compound  symmetry  system  functional  remark  result
AgNCO  Cmcm  Cr substitutional on Ag, 1 out of 8  DFT-LDA  doubtful: the moment doesn't fit the electron count, so bands are partly filled on this k-mesh  M$_{tot}$ per cell 4.59 Bohr magnetons; largest local magnetic moment (spin contribution) 3.773 Bohr magnetons
RbMnPuCl6  P-31c  -  r2SCAN+U+rVV10  -  Mn spin moment magnitude (with SOC) 4.50 Bohr magnetons; Pu spin moment magnitude (with SOC) 4.54 Bohr magnetons; total spin magnetization with SOC 0.14 μB per formula unit
Ce$_3$PdPt$_2$InSn$_2$  Amm2  -  r2SCAN meta-GGA  -  mean Bader charge on cerium atoms 1.48 e; mean Bader charge on palladium atoms -1.03 e; mean Bader charge on platinum atoms -1.58 e; mean Bader charge on indium atoms 0.02 e; mean Bader charge on tin atoms -0.14 e
C10H5F4MnO2  P-1  -  r2SCAN+rVV10  -  distance to the convex hull 502 meV per atom; E$_{coh}$ per atom 5.10 eV/atom; mass density 2.05 g cm⁻³
Hf$_6$AuSn$_2$  P$\bar{6}$2m  -  r2SCAN meta-GGA  -  unscreened plasma frequency 3.66 eV; √⟨v_F²⟩ 4.28 ×10⁵ m/s; interconnect figure of merit ρλ 16.0 ×10⁻¹⁶ Ω m²; smallest intraband plasma frequency 1.76 eV; plasma frequency along the direction where it is highest 5.83 eV; electrical resistivity times electron mean free path (ρ·λ) for transport along the best axis 6.44 ×10⁻¹⁶ Ω m²
Y$_2$Cu$_2$P$_3$  C2/m  -  r2SCAN meta-GGA  -  real part of the dielectric function at 633 nm 12; ε$_2$ at 633 nm 17
WMo$_3$Se$_8$  P$\bar{6}$m2  -  r2SCAN and r2SCAN+rVV10  -  ε$_{inf}$ 12.6; ionic dielectric constant 0.26; optical index n 3.55; birefringence 1.366; reflectivity below the band gap 0.314; electronic polarizability α$_e$ 47.0 Å³ per formula unit
PbBiO$_2$Br  Cmcm  -  r2SCAN meta-GGA  -  electron effective mass 0.33 m_e